DFT results

When K2RbCsOI2 (space group No. 107) is calculated with PET-MAD-S 1.6 (machine-learned potential), the unit cell volume is 542.5 Å³ and the number of atoms in the cell is 14.
We ran rigid-ion Morse (force field) on Sn3SrBa2O9 (space group No. 65) and found that its cell volume (Z = 2) is 415.4 Å³.
We ran GGA-PBEsol on RhGe2 (space group No. 225) and found that its unit cell volume is 201.7 Å³, its number of atoms in the cell is 12 and its volume per atom is 16.81 Å³.
We ran rigid-ion Morse (force field) on MgZnO2 (space group Cm) and found that its cell volume is 284.2 Å³ and its number of atoms in the cell is 24.
We ran r2SCAN+rVV10 on NbLa3S5 (space group No. 8) and found that its volume of the conventional unit cell is 2052 Å³ and its number of formula units Z is 10.
When Si2C3 (space group R3m) is calculated with r²SCAN, the unit cell volume (hexagonal axes, 30 atoms) is 280.7 Å³.
When AlMn3 (space group No. 223) is calculated with GGA-PBE, the unit cell volume is 94.24 Å³ and the number of formula units Z is 2.
When titanium disilicide (space group No. 225) is calculated with vdW-DF-cx, the volume of the unit cell is 210.7 Å³, the number of formula units Z is 4 and the volume per atom is 17.55 Å³.